Q: What does optB88-vdW give for B$_2$NP (P-6m2, hexagonal)?
A: The unit cell volume is 50.12 Å³ and the number of atoms in the cell is 4.

Task: estimate the r²SCAN result for MnAl$_6$Pb$_2$ (P-62m, hexagonal).
Answer: volume of the unit cell (9 atoms) 178.1 Å³

Q: What does HSE give for KCaBrI2 (P21/m)?
A: The unit cell volume is 439.2 Å³ and the number of formula units Z is 2.

Q: What does r2SCAN+rVV10 give for Cu13Ti5Se16 (Fmm2)?
A: The cell volume V is 2842 Å³ and the number of atoms in the cell is 136.